First-principles data

- Br3 O9 P5 (R3m): r2SCAN+D4 net magnetic moment 0.00 μB/formula unit
- O4 Rb2 Ru1 (Pnma): r²SCAN net magnetic moment 0.00 μB/formula unit
- B2 Cd1 Na1 Pd7 Tl1 (Pmma): r²SCAN net magnetic moment 0.00 μB/formula unit
- YFe2GaC (Cmcm): PBEsol net magnetic moment 0.00 μB/formula unit
- Ag2 Cu1 O6 Pt2 (C2/m): r²SCAN net magnetic moment 0.00 μB/formula unit
- Li8 Pb5 (I4/mmm): PBE net magnetic moment 0.00 μB/formula unit
- C1 Ca1 O3 (P-62c): optB86b-vdW net magnetic moment 0.00 μB/formula unit
- Cl8 Li1 Pu3 (R-3m): r2SCAN+rVV10 net magnetic moment 17.00 μB/formula unit